DFT results

Calculations on ordered Sn0.5Ge0.5TiO3 (Pm, no. 6) with r2SCAN+rVV10 (remark: doubtful: the cell and its end members may not have kept one structure) yield an enthalpy of mixing ΔH_mix from the P21/m end members SnTiO3 and GeTiO3 of 6.605 meV/atom.